Simulation summary

Na₂Ba₂B₁₀O₁₇(OH)₂ (space group C2, No. 5); DFT (r2SCAN); avg. Bader vol. (Na): 9.4 Å3; avg. Bader vol. (Ba): 23.1 Å3; avg. Bader vol. (H): 1.6 Å3; avg. Bader vol. (B): 1.3 Å3; avg. Bader vol. (O): 14.5 Å3